Simulation summary

## Mg14FeVO16 in P4/mmm, #123
r2SCAN results
molecular-field ordering temperature: 211 K
Curie–Weiss temperature: -200 K
spin wave (SW) bandwidth W_SW: 36 meV
fastest spin-wave speed: 20 km/s

## Ti3PdZn2 in Pmmm, #47
r2SCAN results
molecular-field ordering temperature: 335 K
Curie–Weiss temperature: 271 K
spin wave (SW) bandwidth W_SW: 456 meV

## Cs2CdMnCl6 in Fm-3m
r2SCAN+U+rVV10 results
molecular-field ordering temperature: 15 K
Curie–Weiss temperature: -45 K
spin wave (SW) bandwidth W_SW: 3.1 meV
fastest spin-wave speed: 2.4 km/s

## MnCrTeO6 in C2/c, #15
r2SCAN+U results
molecular-field ordering temperature: 160 K
Curie–Weiss temperature: 160 K

## BaAgMgF6 in C2/m, #12
r2SCAN results
molecular-field ordering temperature: 36 K
Curie–Weiss temperature: -36 K
spin wave (SW) bandwidth W_SW: 19 meV
fastest spin-wave speed: 10 km/s
magnon velocity (minimum): 0.47 km/s

## La5Ir2O12 in C2/m
r2SCAN results
molecular-field ordering temperature: 269 K
spin wave (SW) bandwidth W_SW: 152 meV

## TiTaPt2 in P4/mmm, #123
r2SCAN results
molecular-field ordering temperature: 363 K
Curie–Weiss temperature: 362 K

## L11 NiCu
r2SCAN results
molecular-field ordering temperature: 201 K
Curie–Weiss temperature: 160 K
spin wave (SW) bandwidth W_SW: 419 meV